Simulation summary

Q: What does r2SCAN meta-GGA give for In₄NAs₂Sb (space group R3m)?
A: The conventional cell volume (hexagonal axes) is 637.8 Å³, the number of atoms in the cell is 24 and the volume per atom is 26.58 Å³.

Q: What does DFT (PBEsol) give for LiNiN (space group P-6m2)?
A: The conventional cell volume is 37.11 Å³ and the number of atoms in the cell is 3.